DFT results

## LaAg$_8$Ga$_4$ [#140]
DFT-PBEsol results
volume of the unit cell (52 atoms): 962.5 Å³
volume per atom: 18.51 Å³

## HgCd$_3$Se$_4$ [#215]
r2SCAN+rVV10 results
unit cell volume (8 atoms): 228.5 Å³